First-principles data

At the PBE+D3 level, CuH4GaO4 [P2/m, monoclinic] shows a cell volume of 88.02 Å³ and a number of atoms in the cell of 10.

At the GGA-PBEsol level, Zr4Pd3PtIn8 [I4/mmm, tetragonal] shows a unit cell volume of 614.8 Å³ and a number of formula units Z of 2.

At the rVV10 level, NiPTe [P3m1, trigonal] shows a cell volume (3 atoms) of 58.26 Å³.

According to rev-vdW-DF2, MgAl2Se4 [R-3m, rhombohedral] has a cell volume V (hexagonal axes) of 509.5 Å³ and a number of formula units Z of 3.

According to r2SCAN+rVV10, trigonal hafnium molybdate [P-31c, trigonal] has a unit cell volume of 1001 Å³ and a number of formula units Z of 6.

At the r²SCAN level, Y2Co2IrRh [C2/m, monoclinic] (remark: not the ground state; doubtful) shows a unit cell volume (Z = 2) of 201.6 Å³.

At the LDA level, SiC [P3m1] shows a unit-cell volume (10 atoms) of 102.1 Å³.

At the r²SCAN level, TaNbCN [P3m1, trigonal] shows a cell volume (Z = 3) of 135.7 Å³ and a volume per atom of 11.31 Å³.

According to LDA, AgNiPdSn [P3m1, trigonal] has a unit cell volume of 69.02 Å³ and a number of atoms in the cell of 4.

According to r²SCAN, Nb4C2BiAs [P-6m2, hexagonal] has a unit cell volume (8 atoms) of 124.3 Å³ and a volume per atom of 15.54 Å³.

According to r2SCAN+SOC, ZrV2Ru3 [P4/mmm, tetragonal] has a cell volume (6 atoms) of 88.59 Å³.

At the GGA-PBEsol level, LaSO [Cmce, orthorhombic] shows a unit cell volume of 453.0 Å³, a number of atoms in the cell of 24 and a volume per atom of 18.87 Å³.

At the rSCAN level, copper (Cu) [Fm-3m, cubic] shows a unit cell volume (4 atoms) of 45.82 Å³ and a volume per atom of 11.46 Å³.

At the GGA-PBE level, Hf2SnSiO8 [Cmm2, orthorhombic] shows a unit cell volume of 274.1 Å³ and a number of formula units Z of 2.

At the r²SCAN level, Au2AgAl [Imm2, orthorhombic] shows a cell volume of 133.7 Å³, a number of formula units Z of 2 and a volume per atom of 16.71 Å³.

According to SOGGA, TaMoRuRh5 [Amm2] has a cell volume V (Z = 2) of 222.0 Å³ and a volume per atom of 13.88 Å³.

According to LDA, MgCd2Hg2Te5 [Imm2] has a volume of the unit cell of 672.4 Å³ and a number of atoms in the cell of 20.

At the HSE level, Al2MoO6 [P42/mnm] shows a unit cell volume of 171.4 Å³ and a number of formula units Z of 2.

At the GGA-PBEsol level, CuZnAlSe3 [Cm, monoclinic] shows a unit cell volume of 260.0 Å³, a number of formula units Z of 2 and a volume per atom of 21.67 Å³.

According to BEEF-vdW, Ba2CdIn2O6 [C2/m] has a unit-cell volume of 413.3 Å³, a number of atoms in the cell of 22 and a volume per atom of 18.79 Å³.

At the r²SCAN level, hcp palladium shows a unit cell volume (2 atoms) of 30.10 Å³.

According to r²SCAN, Pb2TiSiO6 [Pmn21, orthorhombic] has a unit-cell volume (20 atoms) of 330.2 Å³ and a volume per atom of 16.51 Å³.

According to MS2, MgInCl5 [Immm, orthorhombic] has a cell volume (Z = 2) of 378.2 Å³ and a volume per atom of 27.01 Å³.

According to GFN1-xTB (tight binding), titanium dioxide (TiO2) [Pna21, orthorhombic] has a conventional cell volume of 254.3 Å³ and a number of formula units Z of 4.

At the LDA level, Li2NbTaO6 [R3, rhombohedral] shows a cell volume V (hexagonal axes) of 319.4 Å³ and a number of formula units Z of 3.

According to r²SCAN, LaLu2Ag [P4/mmm, tetragonal] has a cell volume V of 112.4 Å³ and a number of formula units Z of 1.

According to GGA-PBEsol, cadmium metasilicate (CdSiO3) [Ibam, orthorhombic] has a volume of the unit cell (Z = 8) of 536.4 Å³.

At the SevenNet-0 (machine-learned potential) level, Ru3As2 [P-3m1] (remark: doubtful: it relaxed to a cell whose proportions differ from the given one's by over 8%) shows a volume of the conventional unit cell (Z = 1) of 78.74 Å³ and a volume per atom of 15.75 Å³.

According to MACE-MPA-0 (machine-learned potential), LiO2Cl [C2/c] has a unit cell volume (16 atoms) of 202.1 Å³.

At the PET-OMAD-S (machine-learned potential) level, hafnium silicate (HfSiO4) [I41/amd, tetragonal] shows a cell volume (24 atoms) of 257.2 Å³.

At the r2SCANh level, Ag2ZnSiO4 [Pc, monoclinic] shows a cell volume V of 206.9 Å³, a number of atoms in the cell of 16 and a volume per atom of 12.93 Å³.

According to rVV10, Pt2Te [P63/mmc] has a volume of the unit cell of 124.2 Å³ and a number of atoms in the cell of 6.